DFT results

hexagonal Tb2O3 was studied in DFT (r2SCAN), where its mean Bader charge (Tb) equals 2.15 e and its mean Bader charge (O) equals -1.43 e.

Within DFT (r2SCAN), Rb8ThMo6O24 (C2/c) is found to have a mean Bader charge (Rb) of 0.89 e, a mean Bader charge (Th) of 2.87 e, a mean Bader charge (Mo) of 2.67 e and a mean Bader charge (O) of -1.08 e.

YMnGeO5 (P-1) was studied in r2SCAN+U, where its mean Bader charge (Y) equals 2.30 e, its mean Bader charge (Mn) equals 1.87 e, its mean Bader charge (Ge) equals 2.43 e and its mean Bader charge (O) equals -1.32 e.

Within r2SCAN+rVV10, SbXeF7 (P2_1/c, monoclinic) is found to have a mean Bader charge (Sb) of 3.39 e, a mean Bader charge (Xe) of 1.32 e and a mean Bader charge (F) of -0.67 e.

Within DFT (r2SCAN), Sr2CePaO6 (P2_1/c, monoclinic) is found to have a mean Bader charge (Sr) of 1.61 e, a mean Bader charge (Ce) of 2.09 e, a mean Bader charge (Pa) of 2.89 e and a mean Bader charge (O) of -1.37 e.

Au3Ge (Pmm2, orthorhombic) was studied in DFT (r2SCAN), where its mean Bader charge (Au) equals -0.14 e and its mean Bader charge (Ge) equals 0.41 e.

Within r2SCAN+rVV10, Cs2RhBr6 (Fm-3m, cubic) is found to have a mean Bader charge (Cs) of 0.84 e, a mean Bader charge (Rh) of 0.85 e and a mean Bader charge (Br) of -0.42 e.

Within DFT (r2SCAN), V4AuGaC2 (P-6m2, hexagonal) is found to have a mean Bader charge (V) of 1.28 e, a mean Bader charge (Au) of -0.86 e, a mean Bader charge (Ga) of -0.65 e and a mean Bader charge (C) of -1.81 e.

BaPdCu2 (R3m) was studied in DFT (r2SCAN), where its mean Bader charge (Ba) equals 1.22 e, its mean Bader charge (Pd) equals -0.79 e and its mean Bader charge (Cu) equals -0.22 e.

MnPt2Ag (P4/mmm, tetragonal) was studied in DFT (r2SCAN), where its mean Bader charge (Mn) equals 1.01 e, its mean Bader charge (Pt) equals -0.62 e and its mean Bader charge (Ag) equals 0.22 e.

Within DFT (r2SCAN), CaTaAs2 (R-3m, rhombohedral) is found to have a mean Bader charge (Ca) of 1.38 e, a mean Bader charge (Ta) of 1.50 e and a mean Bader charge (As) of -1.44 e.

Ta4NbW3 (Pmmm, orthorhombic) was studied in DFT (r2SCAN), where its mean Bader charge (Ta) equals 0.53 e, its mean Bader charge (Nb) equals 0.25 e and its mean Bader charge (W) equals -0.78 e.

Within DFT (r2SCAN), MgRh4Ir3 (C2/m, monoclinic) is found to have a mean Bader charge (Mg) of 1.63 e, a mean Bader charge (Rh) of -0.12 e and a mean Bader charge (Ir) of -0.38 e.

Cs2MoOS3 (Pnma, orthorhombic) was studied in r2SCAN+rVV10, where its mean Bader charge (Cs) equals 0.84 e, its mean Bader charge (Mo) equals 1.92 e, its mean Bader charge (O) equals -0.97 e and its mean Bader charge (S) equals -0.88 e.

WPd4Pt (P2/m, monoclinic) was studied in DFT (r2SCAN), where its mean Bader charge (W) equals 1.05 e, its mean Bader charge (Pd) equals -0.13 e and its mean Bader charge (Pt) equals -0.54 e.

Within r2SCAN+U, double perovskite Sr2YMoO6 is found to have a mean Bader charge (Sr) of 1.62 e, a mean Bader charge (Y) of 2.19 e, a mean Bader charge (Mo) of 2.67 e and a mean Bader charge (O) of -1.35 e.

Within DFT (r2SCAN), ScHfZr14 (Amm2, orthorhombic) is found to have a mean Bader charge (Sc) of 0.98 e, a mean Bader charge (Hf) of 0.05 e and a mean Bader charge (Zr) of -0.07 e.

Within DFT (r2SCAN), Sc4Ir3Pd (P4/mmm, tetragonal) is found to have a mean Bader charge (Sc) of 1.62 e, a mean Bader charge (Ir) of -1.71 e and a mean Bader charge (Pd) of -1.34 e.

Within r2SCAN+rVV10, La8Ge3PTe4 (R-3m, rhombohedral) is found to have a mean Bader charge (La) of 1.59 e, a mean Bader charge (Ge) of -1.88 e, a mean Bader charge (P) of -1.81 e and a mean Bader charge (Te) of -1.31 e.

Within DFT (r2SCAN), CuAlGe2S6 (C2/c, monoclinic) is found to have a mean Bader charge (Cu) of 0.59 e, a mean Bader charge (Al) of 2.34 e, a mean Bader charge (Ge) of 1.41 e and a mean Bader charge (S) of -0.96 e.

Within DFT (r2SCAN), Mn2Pd9Au (P4/mmm, tetragonal) is found to have a mean Bader charge (Mn) of 0.98 e, a mean Bader charge (Pd) of -0.20 e and a mean Bader charge (Au) of -0.17 e.

La2Cu2O2TeSe (P4mm, tetragonal) was studied in DFT (r2SCAN), where its mean Bader charge (La) equals 2.03 e, its mean Bader charge (Cu) equals 0.29 e, its mean Bader charge (O) equals -1.35 e, its mean Bader charge (Te) equals -0.90 e and its mean Bader charge (Se) equals -1.03 e.

Ge2SbO6 (C2/c, monoclinic) was studied in DFT (r2SCAN), where its mean Bader charge (Ge) equals 2.51 e, its mean Bader charge (Sb) equals 2.56 e and its mean Bader charge (O) equals -1.26 e.

Within DFT (r2SCAN), IrPdGe2 (P2_1/m, monoclinic) is found to have a mean Bader charge (Ir) of -0.71 e, a mean Bader charge (Pd) of -0.30 e and a mean Bader charge (Ge) of 0.50 e.